First-principles data

Q: What does r2SCAN+rVV10 give for AlIrI<sub>2</sub>Br<sub>4</sub> (P-1)?
A: The unit cell volume is 527.8 Å³, the number of atoms in the cell is 16 and the volume per atom is 32.99 Å³.

Task: estimate the r²SCAN result for K<sub>2</sub>InCr<sub>2</sub>HfS<sub>8</sub> (C2/m).
Answer: conventional cell volume (28 atoms) 688.2 Å³ and volume per atom 24.58 Å³

Task: estimate the PBE+D3(BJ) result for TaNbSe<sub>2</sub>Te<sub>2</sub> (P-6m2).
Answer: unit cell volume (6 atoms) 139.1 Å³ and volume per atom 23.19 Å³

Task: estimate the GGA-PBEsol result for φ-AgIn<sub>2</sub> (I4/mcm).
Answer: cell volume V (12 atoms) 261.3 Å³

Task: estimate the r2SCAN+SOC result for cubic double perovskite Ba<sub>2</sub>ZnWO<sub>6</sub>.
Answer: volume of the conventional unit cell (Z = 4) 536.4 Å³ and volume per atom 13.41 Å³

Task: estimate the HSE06+D3 result for the indium telluride In<sub>2</sub>Te (P-3m1).
Answer: unit cell volume (3 atoms) 85.95 Å³

Q: What does r²SCAN give for the beryllium oxide BeO (F-43m)?
A: The unit cell volume (8 atoms) is 54.93 Å³.

Q: What does r²SCAN give for the lithium radium zinc oxide Li<sub>2</sub>RaZn<sub>2</sub>O<sub>4</sub> (C2/m)?
A: The volume of the unit cell (18 atoms) is 222.8 Å³.

Q: What does r2SCAN+U give for Ca3Ni2Si4O14 (C2/c)?
A: The volume of the conventional unit cell is 1050 Å³, the number of atoms in the cell is 92 and the volume per atom is 11.41 Å³.

Task: estimate the HSE result for Na<sub>2</sub>SrGeS<sub>4</sub> (R3c).
Answer: unit-cell volume (hexagonal axes) 3406 Å³ and number of atoms in the cell 144

Q: What does PET-OMat-S (machine-learned potential) give for Cs<sub>2</sub>YbBr<sub>3</sub>Cl (Immm)?
A: The unit cell volume (Z = 2) is 546.8 Å³.

Q: What does rev-vdW-DF2 give for TaMo<sub>3</sub>S<sub>4</sub>Te<sub>4</sub> (Pm)?
A: The unit cell volume is 265.4 Å³ and the number of atoms in the cell is 12.

Q: What does r²SCAN give for vacancy-ordered double perovskite Cs<sub>2</sub>TiBr<sub>6</sub>?
A: The volume of the unit cell (36 atoms) is 1269 Å³.

Q: What does r²SCAN give for the lead scandium tin oxide PbSc<sub>2</sub>SnO<sub>6</sub> (R3)?
A: The unit cell volume (hexagonal axes, 30 atoms) is 391.6 Å³.

Q: What does r²SCAN give for Sc2RhZn3 (R-3m)?
A: The conventional cell volume (hexagonal axes, Z = 3) is 292.1 Å³.

Task: estimate the PET-OMat-S (machine-learned potential) result for the iridium palladium nickel germanide IrPd<sub>2</sub>NiGe<sub>2</sub> (P-4m2).
Answer: volume of the unit cell 89.53 Å³, number of formula units Z 1 and volume per atom 14.92 Å³